At the PET-OMAD-S+D3(BJ) (machine-learned potential) level, rhombohedral CsK2Au3As2 in #166 shows a conventional cell volume (hexagonal axes) of 617.1 Å³ and a number of atoms in the cell of 24.
According to HSE06, Ba5Se2S2Te in Immm has a conventional cell volume of 728.5 Å³ and a number of formula units Z of 2.
At the r²SCAN+rVV10 level, orthorhombic Mg3O2(SeO3) in #62 shows a conventional cell volume of 378.4 Å³ and a number of formula units Z of 4.
According to LAK, Cu in Fm-3m has a conventional cell volume (4 atoms) of 48.83 Å³.